According to r2SCAN+rVV10, RbK3Te2 in P-4m2 has an E_hull of 19 meV per atom, a cohesion energy of 2.63 eV per atom, a calculated density of 2.74 g/cm^3 and an energy of formation including the spin-orbit interaction of -1.191 eV per atom. At the r2SCAN+U level, SrNi2(AsO4)2·2H2O in C2/m shows a per-atom electron population of the occupied As(4p) states of 1.2, a barycentre of the filled part of the As 4p band referenced to the valence band edge Ev of -4.83 eV, a per-atom electron population of the occupied O(2p) states of 5.1 and a barycentre of the filled part of the O 2p band referenced to the valence band edge Ev of -3.13 eV. At the PET-OMat-S (machine-learned potential) level, NaNdSe2 in R-3m shows a ΔHf of -1.69 eV per atom. At the r2SCAN level, Hf(SeO3)2 (hafnium(IV) selenite) in P21/c shows a C11 of 90.8 GPa, a C12 of 43.7 GPa, a C13 of 26.6 GPa, a C22 of 98.9 GPa, a C23 of 42.1 GPa and a C33 of 50.3 GPa.